First-principles data

Calculations on MgHfFe4 (F-43m, No. 216) with DFT (r2SCAN) yield an imaginary part of the dielectric constant due to interband transitions at 3 eV of 17 and an imaginary part of the dielectric constant due to interband transitions at 5 eV of 7.9. With DFT (r2SCAN), we obtain for ScMg4Rh5 (P4/mmm) an imaginary part of the dielectric constant due to interband transitions at 0.5 eV of 52, an imaginary part of the dielectric constant due to interband transitions at 0.75 eV of 30, an imaginary part of the dielectric constant due to interband transitions at 1 eV of 17, an imaginary part of the dielectric constant due to interband transitions at 1.25 eV of 9.9, an imaginary part of the dielectric constant due to interband transitions at 1.5 eV of 10 and an imaginary part of the dielectric constant due to interband transitions at 2 eV of 13. With DFT (r2SCAN), we obtain for Sc3Ir2Pt (P4/mmm, No. 123) an imaginary part of the dielectric constant due to interband transitions at 0.5 eV of 62, an imaginary part of the dielectric constant due to interband transitions at 0.75 eV of 61, an imaginary part of the dielectric constant due to interband transitions at 1 eV of 41, an imaginary part of the dielectric constant due to interband transitions at 1.25 eV of 31, an imaginary part of the dielectric constant due to interband transitions at 1.5 eV of 19 and an imaginary part of the dielectric constant due to interband transitions at 2 eV of 9.6. With DFT (r2SCAN), we obtain for SrCu2Sb2 (P4/nmm) an imaginary part of the dielectric constant due to interband transitions at 0.5 eV of 29, an imaginary part of the dielectric constant due to interband transitions at 0.75 eV of 18, an imaginary part of the dielectric constant due to interband transitions at 1 eV of 12, an imaginary part of the dielectric constant due to interband transitions at 1.25 eV of 5.6, an imaginary part of the dielectric constant due to interband transitions at 1.5 eV of 3.8 and an imaginary part of the dielectric constant due to interband transitions at 2 eV of 5.6. With DFT (r2SCAN), we obtain for NiIr5S8 (F-43m) an imaginary part of the dielectric constant due to interband transitions at 0.5 eV of 61, an imaginary part of the dielectric constant due to interband transitions at 0.75 eV of 35, an imaginary part of the dielectric constant due to interband transitions at 1 eV of 11, an imaginary part of the dielectric constant due to interband transitions at 1.25 eV of 5.3, an imaginary part of the dielectric constant due to interband transitions at 1.5 eV of 6.6 and an imaginary part of the dielectric constant due to interband transitions at 2 eV of 8.0. With DFT (r2SCAN), we obtain for La4Ga2C (I4/mmm, No. 139) an imaginary part of the dielectric constant due to interband transitions at 3 eV of 11 and an imaginary part of the dielectric constant due to interband transitions at 5 eV of 5.0. Calculations on Sc4SbN2S (P-6m2, No. 187) with DFT (r2SCAN) yield an imaginary part of the dielectric constant due to interband transitions at 3 eV of 7.2 and an imaginary part of the dielectric constant due to interband transitions at 5 eV of 7.5. Calculations on MoAl (P4/nmm, No. 129) with DFT (r2SCAN) yield an imaginary part of the dielectric constant due to interband transitions at 3 eV of 30 and an imaginary part of the dielectric constant due to interband transitions at 5 eV of 15. With DFT (r2SCAN), we obtain for Mg6InSn (P4/mmm, No. 123) an imaginary part of the dielectric constant due to interband transitions at 3 eV of 9.5 and an imaginary part of the dielectric constant due to interband transitions at 5 eV of 1.5. With DFT (r2SCAN), we obtain for Ba2Ru2Ge2C (C2/m, No. 12) an imaginary part of the dielectric constant due to interband transitions at 3 eV of 8.8 and an imaginary part of the dielectric constant due to interband transitions at 5 eV of 6.0. With DFT (r2SCAN), we obtain for La6AuIn (I4/mmm, No. 139) an imaginary part of the dielectric constant due to interband transitions at 0.5 eV of 85, an imaginary part of the dielectric constant due to interband transitions at 0.75 eV of 70, an imaginary part of the dielectric constant due to interband transitions at 1 eV of 52, an imaginary part of the dielectric constant due to interband transitions at 1.25 eV of 48, an imaginary part of the dielectric constant due to interband transitions at 1.5 eV of 37 and an imaginary part of the dielectric constant due to interband transitions at 2 eV of 23. Calculations on YTe (P-6m2, No. 187) with r²SCAN+rVV10 yield an imaginary part of the dielectric constant due to interband transitions at 3 eV of 7.5 and an imaginary part of the dielectric constant due to interband transitions at 5 eV of 13.